First-principles data

compound  space group  method  Cp at room temperature (MLIP) [J/(mol K)]
rhombohedral ZnLi4P2  R-3m, #166  a learned potential, quasi-harmonic to first order, at constant pressure, on a structure that the potential relaxed and DFT didn't  154.0